crystal & symmetry & theory & result \\
\hline
La-Ag-In compound La3Ag2In4 & C2/m, no. 12 & DFT (r2SCAN) & modulus of rigidity (G) 34.2 GPa; E 86.0 GPa; transverse contraction ratio 0.26; mass density 7.41 g/cm³; bulk modulus B 57.1 GPa; universal anisotropic index 0.35 \\
Mn2FeC6As6 & P-31m & DFT (r2SCAN) & lowest optical-branch frequency at the BZ center (negative for an imaginary mode) 35.61 1/cm \\
Fm-3m HfN(100) on P63mc MgTe(10-10) & - & r²SCAN+rVV10 & shortest interfacial contact distance 2.18 Å; interface dipole Δ -1.79 eV \\
LaPdBr & P-3m1 & r²SCAN+rVV10 & ΔHf -1.44 eV atom⁻¹ \\